crystal; space group; functional; result
cubic ZnCd3Se4; P-43m; PET-OMAD-S+D3(BJ) (machine-learned potential); "volume of the conventional unit cell 206.0 Å³; number of atoms in the cell 8; volume per atom 25.75 Å³"
cubic MgHfPt2; Fm-3m; r2SCAN; volume of the conventional unit cell (16 atoms) 270.7 Å³
monoclinic Co2Ni2VSi3; Pm; SevenNet-l3i5 (machine-learned potential); volume of the conventional unit cell (Z = 1) 93.09 Å³
monoclinic InGaAl8P10; Pm; PBE; "volume of the conventional unit cell 427.2 Å³; number of atoms in the cell 20"
LaYRu2Ge2Si4; Amm2; PBEsol; "volume of the conventional unit cell 355.6 Å³; number of atoms in the cell 20"
CaSn2; R-3m; r2SCAN; volume of the conventional unit cell (hexagonal axes, Z = 3) 283.5 Å³
trigonal YSc2Te3; P-3m1; PBEsol; volume of the conventional unit cell (Z = 1) 154.1 Å³
Cs3RbNa4Se2Te2; I4mm; PBEsol; "volume of the conventional unit cell 844.5 Å³; number of formula units Z 2"